Q: What does r2SCAN give for diopside (calcium magnesium disilicate)?
A: The bulk modulus B_0 is 117 GPa.
In the lab, it shows a bulk modulus of 114 GPa (298 K, adiabatic).

Q: What does PBEsol+U give for gallium orthovanadate (GaVO₄) [#216]?
A: The bulk modulus B_0 is 92 GPa.

Q: What does r2SCAN give for Lu2Pt2In [P4/mbm] (on the lattice of Y2Pt2In)?
A: The bulk modulus B_0 is 91 GPa.

Task: estimate the r2SCAN result for SrCoOSe [#186].
Answer: bulk modulus B_0 64 GPa

Task: estimate the PET-OMat-S (machine-learned potential) result for HgMgSeTe [#31].
Answer: bulk modulus B_0 37 GPa

Q: What does rVV10 give for CrCoTe [#63] (at 4 GPa)?
A: The bulk modulus B_0 is 84 GPa.

Q: What does PBEsol give for MgAs2 [I4122]?
A: The bulk modulus B_0 is 41 GPa.

Q: What does HSE06 give for CrNi₅ [#216] (remark: not the ground state)?
A: The bulk modulus B_0 is 188 GPa.

Task: estimate the r2SCAN+rVV10 result for Bi₅Al₃Br₁₂ [#167].
Answer: bulk modulus B_0 19 GPa

Task: estimate the PBEsol result for AuAlI₄ [#82].
Answer: bulk modulus B_0 9 GPa

Task: estimate the r2SCAN result for PtAg4 [R-3m].
Answer: bulk modulus B_0 131 GPa

Q: What does r2SCAN give for Na₅LuW₄O₁₆ [#88]?
A: The bulk modulus B_0 is 58 GPa.